Simulation summary

DFT-PBEsol predicts that Eu2HF3 (Pmn2_1) has a PBEsol gap of the bands other than f, at the valence in the Hubbard-I limit of 4.8 eV.